First-principles data

At the rSCAN level, fluorite-type LuH2 (Fm-3m) shows a cell volume of 124.2 Å³ and a number of atoms in the cell of 12.
At the SOGGA11 level, CsCl-type RhZr shows a volume of the unit cell (Z = 1) of 35.73 Å³.
At the r2SCAN level, N3Sb2Sc4 (P-3m1) shows a cell volume of 149.6 Å³ and a number of atoms in the cell of 9.
At the LDA level, Fe5In (P-3m1) shows a unit-cell volume of 71.72 Å³ and a number of formula units Z of 1.
According to PBEsol, Cd2PbSrTe4 (P2/m) has a conventional cell volume (Z = 1) of 246.6 Å³ and a volume per atom of 30.82 Å³.
At the HSE06 level, Sm2MnReO6 (P21/c) shows a unit cell volume (20 atoms) of 248.4 Å³ and a volume per atom of 12.42 Å³.
According to PBEsol, Mn2Ni3Pt2V3 (P4/mmm) has a unit-cell volume (10 atoms) of 124.8 Å³.
According to r2SCAN+rVV10, C6H18MgN4O12S2 (P-1) has a volume of the unit cell (43 atoms) of 404.6 Å³ and a volume per atom of 9.410 Å³.
According to PBE, ordered LiAgSnSb0.5As1.5 (Fmm2) has a unit cell volume (40 atoms) of 993.0 Å³.
At the r2SCAN level, NbSbO4 (Pna21) shows a unit cell volume (24 atoms) of 326.6 Å³.
According to SCAN, AlB2-type chromium diboride (P6/mmm) has a cell volume (3 atoms) of 23.49 Å³ and a volume per atom of 7.831 Å³.
According to r2SCAN+rVV10, Ge3Nb3Sc2 (Amm2) has a unit cell volume (Z = 4) of 570.6 Å³.
At the PET-MAD-S 1.6 (machine-learned potential) level, AlInN2 (P3m1) shows a unit cell volume of 51.49 Å³ and a number of formula units Z of 1.
At the B3LYP level, CsCl-type LuPd shows a unit-cell volume (2 atoms) of 42.16 Å³.
At the PBEsol level, FeNi3Rh3 (I4mm) shows a unit cell volume (14 atoms) of 167.4 Å³.
At the rMS-RPBEl level, Pt3AuAl8 (Pm-3m) shows a cell volume of 211.0 Å³ and a number of atoms in the cell of 12.
At the r2SCAN-L level, AlIn2Ir3 (P4/mmm) shows a cell volume V of 95.62 Å³ and a number of formula units Z of 1.
According to PBE+D3(BJ), GaInSSe (R3m) has a unit cell volume (hexagonal axes) of 300.8 Å³ and a number of formula units Z of 3.
At the PBE level, NiTi2 (Fm-3m) shows a conventional cell volume of 200.0 Å³ and a number of atoms in the cell of 12.
At the r2SCAN+rVV10 level, Br5Ca4Sb (C2/m) shows a conventional cell volume of 650.6 Å³ and a number of atoms in the cell of 20.
According to r2SCAN, D022-Al3Mg has a unit cell volume of 138.7 Å³ and a number of atoms in the cell of 8.
According to HSE12s, MgYAu2Hg2 (P-3m1) has a unit cell volume (6 atoms) of 129.2 Å³.
According to r2SCAN, ilmenite-type silver bismuthate has a unit cell volume (hexagonal axes) of 441.9 Å³ and a number of formula units Z of 6.
At the r2SCAN level, Ca5ZnPb3 (P63/mcm) shows a unit-cell volume (18 atoms) of 534.5 Å³ and a volume per atom of 29.69 Å³.